Simulation summary

Task: estimate the PET-OMAD-S (machine-learned potential) result for ZrTaHf<sub>2</sub> (space group Fm-3m).
Answer: C<sub>11</sub> 89.20 GPa, C<sub>12</sub> 112.2 GPa and C<sub>44</sub> 29.90 GPa

Task: estimate the PET-OMat-S (machine-learned potential) result for fcc tantalum metal (remark: doubtful: the cell is unstable against strain in DFT).
Answer: C<sub>11</sub> 46.32 GPa, C<sub>12</sub> 212.9 GPa and C<sub>44</sub> 25.03 GPa